Simulation summary

orthorhombic Cu₅Au (Cmmm, no. 65); EAM (force field); cell volume (12 atoms): 152.9 Å³; volume per atom: 12.74 Å³
NaScAg2As2 (P-62m); PBE; cell volume (Z = 3): 362.1 Å³
Ti2VB2C2 (R3m); PBEsol; cell volume (hexagonal axes, 21 atoms): 187.3 Å³; volume per atom: 8.920 Å³
LiPd2Sn (Fm-3m); HSE06; cell volume: 248.7 Å³; number of formula units Z: 4; volume per atom: 15.54 Å³
tetragonal Sc₂SrS₄ (I422, no. 97); HSE06; cell volume (14 atoms): 369.5 Å³; volume per atom: 26.39 Å³
SbGaSe2Te (Cm); rVV10; cell volume: 558.8 Å³; number of formula units Z: 4; volume per atom: 27.94 Å³
orthorhombic Sn₄Pt (Ccce, no. 68); MS-B86bl; cell volume: 474.6 Å³; number of atoms in the cell: 20; volume per atom: 23.73 Å³
orthorhombic Dy₄Se₇ (Pban, no. 50); r2SCAN; cell volume: 525.8 Å³; number of formula units Z: 2; volume per atom: 23.90 Å³
monoclinic Fr₂SiS₄ (C2/m, no. 12); r2SCAN+rVV10; cell volume (28 atoms): 903.6 Å³
monoclinic PbGeSi₂O₈ (Pm, no. 6); PBE; cell volume (Z = 1): 119.6 Å³
CoP (Pnma); PBE; cell volume: 91.76 Å³; number of formula units Z: 4
trigonal ZnYMgGe₂ (P3m1, no. 156); r2SCAN+SOC; cell volume: 107.4 Å³; number of formula units Z: 1
hexagonal SnPtDy (P6̄2m, no. 189); r2SCAN; cell volume: 193.7 Å³; number of atoms in the cell: 9
monoclinic Ga₂TlCs₃O₆ (C2/m, no. 12); SevenNet-0 (machine-learned potential); cell volume (Z = 2): 395.3 Å³
orthorhombic hafnium oxide (HfO₂) (Pmn2₁, no. 31); PBEsol; cell volume (6 atoms): 66.25 Å³
hexagonal Al₂MnSi (P6₃/mmc, no. 194); rMS-RPBEl; cell volume: 110.3 Å³; number of atoms in the cell: 8; volume per atom: 13.78 Å³
tetragonal Zn₃Mg₂Te₅ (I4̄m2, no. 119); HSE06; cell volume: 617.6 Å³; number of formula units Z: 2
orthorhombic BiAlAg₆ (Pmm2, no. 25); PBE; cell volume: 154.1 Å³; number of atoms in the cell: 8
tetragonal Au₂Sr₄BaO₈ (I4/mmm, no. 139); r2SCAN; cell volume: 468.3 Å³; number of atoms in the cell: 30
LiAg2Cd (Fm-3m); PBE; cell volume: 289.4 Å³; number of formula units Z: 4
monoclinic Bi₂SiS₅ (P2₁, no. 4); r2SCAN+rVV10; cell volume: 413.9 Å³; number of atoms in the cell: 16
tetragonal ordered Rb₀.₅K₁.₅S (P4̄m2, no. 115); r2SCAN; cell volume (6 atoms): 211.5 Å³
rhombohedral Ga₂InAlO₆ (R3, no. 146); PBE; cell volume (hexagonal axes): 313.0 Å³; number of formula units Z: 3
AgCuZn2Au2Si2Te8 (P1); r2SCAN; cell volume (16 atoms): 458.2 Å³